DFT results

monoclinic Ca₃Si₈P₁₄ (P2₁/c), O_P center, Wyck. 4e, frac. coords [0.41, 0.1, 0.29]
functional: r2SCAN with HSE06 band edges
E_ZPL (electron capture, initial charge +1): 0.92 eV
classical electron capture barrier ΔE_b (initial charge +1): 0.01 eV

FePd (101) deposited on Ta₂O₅ (100)
functional: r2SCAN+rVV10
shortest nearest-neighbor distance across the interface: 1.94 Å
interface dipole barrier: -0.33 eV

monoclinic Co₂FeAu₃O₆ (C2/m)
functional: r2SCAN+U
G-modulus: 65 GPa
Young's modulus (Y): 174 GPa

GeRhTe3, neutral Ge-on-Te antisite in a sheet, 30-atom cell, from the pure elements
functional: PET-OMat-S (machine-learned potential)
defect formation energy: 0.66 eV